Calculated properties

crystal, symmetry, case, method, remark, result
MoMn₂Al₅, "I4/mmm, No. 139", -1.5% [100] uniaxial strain, DFT (PBEsol), -, calculated band gap 0.00 eV
Ba7Bi4O, C2/m, electrons, r2SCAN+SOC, "The undoped crystal's own electrons and holes change the coefficient by 10 μV/K or more up to 10¹⁸ per cm³ at 900 K, and the second set's often at heavier doping and lower temperature too. Those values hang on the gap, and on giving electrons and holes the same relaxation time. r2SCAN usually makes a gap too narrow. HSE06 gives these bands a gap of 1.09 eV", Seebeck coefficient at 600 K (doping 1e+18 per cm³) -671 μV/K; Seebeck coefficient at 600 K (doping 1e+19 per cm³) -474 μV/K; Seebeck coefficient at 600 K (doping 1e+20 per cm³) -278 μV/K; Seebeck coefficient at 600 K (doping 1e+21 per cm³) -89 μV/K
YbPdIn, "P6̄2m, No. 189", -, r2SCAN meta-GGA, -, bulk modulus 79 GPa
EuNp(PO₄)₂, "P1̄, No. 2", -, r2SCAN meta-GGA, -, calculated band gap with spin-orbit coupling 0.00 eV
HfVNi₂Cu₂Al₂, "P4̄m2, No. 115", -, r2SCAN meta-GGA, -, formation energy -0.38 eV/atom
NbIn₂, "P4/mmm, No. 123", -, r2SCAN meta-GGA, -, absorption of a small sphere in water (400 to 700 nm) 9.9 μm²/μm³; absorption of a small sphere in water (700 to 1350 nm) 6.7 μm²/μm³
Pt₂Ag₃(110) slab, "P4₂/m, No. 84", t_film = 8.9 Å, vdW-DF3-opt1, -, calculated band gap 0.00 eV
MnAu8Al2, P-1, -, r2SCAN meta-GGA, -, magnetisation 0.28 T; spin polarisation at Fermi level -6 %